First-principles data

r²SCAN+rVV10 gives Ca5SnSe6 [C2/m] (at T = 300 K) a lattice thermal conductivity of 4.5 W/(m K), an isotopically pure lattice thermal conductivity of 4.6 W/(m K), a lattice thermal conductivity in 100 nm grains of 2.9 W/(m K), a lattice thermal diffusivity of 3.0 mm²/s, an isochoric heat capacity of 1.52 MJ/(m³ K) and a heat capacity weighted anharmonic linewidth percent of frequency of 1.4.
r²SCAN+U gives NiGa2O4 [Imma] (at 600 K) a lattice thermal conductivity (a) of 15 W/(m K), a lattice thermal conductivity (b) of 15 W/(m K) and a lattice thermal conductivity (c) of 16 W/(m K).